First-principles data

- CrMoO6 [P4cc, No. 103]: PBEsol cell volume V 201.7 Å³, number of formula units Z 2
- InLaTe2 [R3m, No. 160]: HSE06 cell volume V (hexagonal axes, Z = 3) 457.4 Å³, volume per atom 38.12 Å³